{"formula": "aluminum hafnium oxynitride glass (Hf/(Al+Hf) = 0.5, N/(N+O) = 0.5)", "xc": "r²SCAN+rVV10", "remark": "a learned potential made the glass", "vibrational entropy (300 K) [k_B per atom]": 2.06, "zero-point energy [meV per atom]": 79.3}
{"formula": "Sr2SiN2", "sg": "Cmce", "xc": "r²SCAN", "energy above the hull (EAH) [meV per atom]": 108, "crystal binding energy relative to isolated atoms [eV/atom]": 4.58, "D(E_F) [per eV per atom]": 0.05, "γ_band [mJ/(mol K²)]": 0.60, "theoretical density [g/cm^3]": 4.22}
{"formula": "CaCo2SiSb", "sg": "I4mm", "case": "-2.4% biaxial strain in the (001) plane", "xc": "PBEsol+DMFT", "Sommerfeld coefficient [mJ/(mol K²)]": 7.880}
{"formula": "Fe4HfGe6", "sg": "I-42m", "case": "(001)-oriented surface, 8.6 Å thick film", "xc": "PBEsol+DMFT", "Sommerfeld coefficient [mJ/(mol K²)]": 36.36}
{"formula": "Pu2C2Cl", "sg": "C2/c", "xc": "r²SCAN", "energy above the hull (EAH) [meV per atom]": 0.0, "crystal binding energy relative to isolated atoms [eV/atom]": 5.59, "D(E_F) [per eV per atom]": 0.74, "γ_band [mJ/(mol K²)]": 8.80, "theoretical density [g/cm^3]": 10.07, "SOC-corrected formation energy [eV/atom]": -0.969}
{"formula": "Ti2GeSi", "sg": "P21/m", "xc": "r²SCAN", "energy above the hull (EAH) [meV per atom]": 15, "crystal binding energy relative to isolated atoms [eV/atom]": 5.19, "D(E_F) [per eV per atom]": 0.24, "γ_band [mJ/(mol K²)]": 2.28, "theoretical density [g/cm^3]": 5.32}
{"formula": "AuTi4S8", "sg": "F-43m", "xc": "r²SCAN", "energy above the hull (EAH) [meV per atom]": 54, "crystal binding energy relative to isolated atoms [eV/atom]": 4.85, "D(E_F) [per eV per atom]": 0.50, "γ_band [mJ/(mol K²)]": 15.3, "theoretical density [g/cm^3]": 4.15, "SOC-corrected formation energy [eV/atom]": -1.329}
{"formula": "MgTi4N5", "sg": "Immm", "xc": "a learned potential, harmonic, on a structure that the potential relaxed and DFT didn't", "first phononic band gap edge ratio from a machine-learned interatomic potential (upper/lower, 1 when there is no gap)": 1.09, "MLIP zero-point energy E_ZPE [meV per atom]": 77.0, "MLIP vibrational entropy S_vib at 298 K [J/(mol K)]": 140}
{"formula": "Ba2MnS4", "sg": "Pnma", "xc": "r²SCAN+rVV10", "energy above the hull (EAH) [meV per atom]": 61, "crystal binding energy relative to isolated atoms [eV/atom]": 4.61, "D(E_F) [per eV per atom]": 0.25, "γ_band [mJ/(mol K²)]": 4.06, "theoretical density [g/cm^3]": 4.25}
{"formula": "Al4AuPd3Ca2", "sg": "P-4m2", "xc": "r²SCAN", "energy above the hull (EAH) [meV per atom]": 80, "crystal binding energy relative to isolated atoms [eV/atom]": 4.19, "D(E_F) [per eV per atom]": 0.47, "γ_band [mJ/(mol K²)]": 11.2, "theoretical density [g/cm^3]": 6.07, "SOC-corrected formation energy [eV/atom]": -0.766}
{"formula": "ZrV2N", "sg": "Cmmm", "xc": "PBEsol+DMFT", "Sommerfeld coefficient [mJ/(mol K²)]": 12.600}
{"formula": "RuAu2Cl6", "sg": "C2/c", "xc": "r²SCAN+rVV10", "energy above the hull (EAH) [meV per atom]": 45, "crystal binding energy relative to isolated atoms [eV/atom]": 3.00, "D(E_F) [per eV per atom]": 0.30, "γ_band [mJ/(mol K²)]": 6.30, "theoretical density [g/cm^3]": 5.43, "SOC-corrected formation energy [eV/atom]": -0.525}
{"formula": "Cr4Sc2Ge3C3", "sg": "C2/c", "xc": "r²SCAN", "energy above the hull (EAH) [meV per atom]": 0.0, "crystal binding energy relative to isolated atoms [eV/atom]": 5.06, "D(E_F) [per eV per atom]": 0.29, "γ_band [mJ/(mol K²)]": 8.0, "theoretical density [g/cm^3]": 5.95}
{"formula": "palladium(II,IV) fluoride (PdF3)", "sg": "P321", "xc": "r²SCAN", "energy above the hull (EAH) [meV per atom]": 69, "crystal binding energy relative to isolated atoms [eV/atom]": 3.10, "D(E_F) [per eV per atom]": 0.23, "γ_band [mJ/(mol K²)]": 2.20, "theoretical density [g/cm^3]": 4.77}
{"formula": "SnAuNi", "sg": "F-43m", "xc": "r²SCAN", "energy above the hull (EAH) [meV per atom]": 66, "crystal binding energy relative to isolated atoms [eV/atom]": 3.87, "D(E_F) [per eV per atom]": 0.50, "γ_band [mJ/(mol K²)]": 3.54, "theoretical density [g/cm^3]": 11.47, "SOC-corrected formation energy [eV/atom]": -0.095}
{"formula": "Sc3IrIn3Si2", "sg": "P-62m", "xc": "r²SCAN", "energy above the hull (EAH) [meV per atom]": 150, "crystal binding energy relative to isolated atoms [eV/atom]": 4.61, "D(E_F) [per eV per atom]": 0.27, "γ_band [mJ/(mol K²)]": 5.67, "theoretical density [g/cm^3]": 6.88, "SOC-corrected formation energy [eV/atom]": -0.635}
{"formula": "manganese(II) bisulfate (Mn(HSO4)2)", "sg": "P2_1/c", "experimental value": "standard entropy 52.9 cal/(mol K) (298 K)", "xc": "r²SCAN+U", "phonon entropy at 50 K [J/(mol K)]": 25, "phonon entropy at 100 K [J/(mol K)]": 72, "phonon entropy at 200 K [J/(mol K)]": 153, "phonon entropy at 298 K [J/(mol K)]": 221, "phonon entropy at 600 K [J/(mol K)]": 378, "phonon entropy at 1000 K [J/(mol K)]": 519}
{"formula": "γ-tantalum oxide nitride (TaON)", "xc": "r²SCAN, quasi-harmonic to first order, at constant pressure, with the electrons' part, if any", "heat capacity at constant pressure at 300 K (r2SCAN) [J/(mol K)]": 55.8}
{"formula": "NiCaGe", "sg": "P2_1/c", "xc": "r²SCAN", "energy above the hull (EAH) [meV per atom]": 0.0, "crystal binding energy relative to isolated atoms [eV/atom]": 4.12, "D(E_F) [per eV per atom]": 0.29, "γ_band [mJ/(mol K²)]": 2.07, "theoretical density [g/cm^3]": 4.94}
{"formula": "Pt2Ge", "sg": "I4/mmm", "xc": "r²SCAN", "energy above the hull (EAH) [meV per atom]": 0.0, "crystal binding energy relative to isolated atoms [eV/atom]": 5.51, "D(E_F) [per eV per atom]": 0.25, "γ_band [mJ/(mol K²)]": 1.77, "theoretical density [g/cm^3]": 15.42, "SOC-corrected formation energy [eV/atom]": -0.384}
{"formula": "Nb3W", "sg": "Cmme", "xc": "r²SCAN, harmonic", "ratio of upper to lower edge energy of the lowest-energy phonon gap with the r2SCAN meta-GGA (taken as 1 if gapless)": 1, "vibrational zero-point energy at the r²SCAN level [meV per atom]": 29.5, "r2SCAN vibrational entropy at 298 K [J/(mol K)]": 134.4}
{"formula": "Al9Fe3Y2", "sg": "C2/c", "xc": "r²SCAN", "energy above the hull (EAH) [meV per atom]": 62, "crystal binding energy relative to isolated atoms [eV/atom]": 4.26, "D(E_F) [per eV per atom]": 0.43, "γ_band [mJ/(mol K²)]": 14.1, "theoretical density [g/cm^3]": 4.30}
{"formula": "Mg7Y2", "sg": "Cmcm", "xc": "r²SCAN", "energy above the hull (EAH) [meV per atom]": 0.0, "crystal binding energy relative to isolated atoms [eV/atom]": 2.34, "D(E_F) [per eV per atom]": 0.59, "γ_band [mJ/(mol K²)]": 12.42, "theoretical density [g/cm^3]": 2.58}
{"formula": "Ni5GaP", "sg": "P4/mmm", "case": "-1% biaxial strain in the (100) plane", "xc": "PBEsol+DMFT", "Sommerfeld coefficient [mJ/(mol K²)]": 3.304}
{"formula": "SrZnGaGe2", "sg": "I-4m2", "xc": "r²SCAN", "energy above the hull (EAH) [meV per atom]": 74, "crystal binding energy relative to isolated atoms [eV/atom]": 3.12, "D(E_F) [per eV per atom]": 0.24, "γ_band [mJ/(mol K²)]": 2.90, "theoretical density [g/cm^3]": 5.75}
{"formula": "InSbO3", "sg": "P41", "xc": "PET-OMat, harmonic, at constant volume, on a structure that the potential relaxed and DFT didn't", "harmonic heat capacity at 298 K by a learned potential [J/(mol K)]": 103.0}
{"formula": "pharmacolite (CaHAsO4·2H2O)", "xc": "r²SCAN+rVV10", "phonon entropy at 50 K [J/(mol K)]": 14, "phonon entropy at 100 K [J/(mol K)]": 51, "phonon entropy at 200 K [J/(mol K)]": 127, "phonon entropy at 298 K [J/(mol K)]": 192, "phonon entropy at 600 K [J/(mol K)]": 342, "phonon entropy at 1000 K [J/(mol K)]": 473}
{"formula": "AuLa3Si3", "sg": "Imm2", "xc": "r²SCAN", "energy above the hull (EAH) [meV per atom]": 28, "crystal binding energy relative to isolated atoms [eV/atom]": 5.01, "D(E_F) [per eV per atom]": 0.47, "γ_band [mJ/(mol K²)]": 7.77, "theoretical density [g/cm^3]": 6.62, "SOC-corrected formation energy [eV/atom]": -0.851}
{"formula": "B2 ZrPd", "sg": "Pm-3m", "xc": "r²SCAN", "energy above the hull (EAH) [meV per atom]": 103, "crystal binding energy relative to isolated atoms [eV/atom]": 5.47, "D(E_F) [per eV per atom]": 1.08, "γ_band [mJ/(mol K²)]": 5.12, "theoretical density [g/cm^3]": 8.82}
{"formula": "Ga5Mn2V", "sg": "I4/mmm", "xc": "r²SCAN", "energy above the hull (EAH) [meV per atom]": 81, "crystal binding energy relative to isolated atoms [eV/atom]": 3.34, "D(E_F) [per eV per atom]": 0.41, "γ_band [mJ/(mol K²)]": 7.68, "theoretical density [g/cm^3]": 7.32}
{"formula": "SmCsSiS4", "sg": "P2_12_12_1", "xc": "r²SCAN+rVV10", "phonon entropy at 50 K [J/(mol K)]": 35.0, "phonon entropy at 100 K [J/(mol K)]": 86.1, "phonon entropy at 200 K [J/(mol K)]": 168.0, "phonon entropy at 298 K [J/(mol K)]": 226.8, "phonon entropy at 600 K [J/(mol K)]": 340.9, "phonon entropy at 1000 K [J/(mol K)]": 427.7}
{"formula": "Sr3Te2S", "sg": "P-3m1", "xc": "r²SCAN+rVV10", "phonon entropy at 50 K [J/(mol K)]": 36.0, "phonon entropy at 100 K [J/(mol K)]": 101.4, "phonon entropy at 200 K [J/(mol K)]": 192.0, "phonon entropy at 298 K [J/(mol K)]": 249.6, "phonon entropy at 600 K [J/(mol K)]": 352.2, "phonon entropy at 1000 K [J/(mol K)]": 428.4}